With r²SCAN+rVV10, we obtain for Pt2SnO6 (C2/m) a mean on site force constant (Pt) of 692 N/m, a mean on site force constant (Sn) of 388 N/m and a mean on site force constant (O) of 260 N/m.